zeolitic SiO2 (IZA code LAU) under 2 bar at 225 K, pure krypton gas by VASP (rev-vdW-DF2) → guest diffusion barrier 6.56 RT, log10 KH (KH in mmol/g/bar) 2.19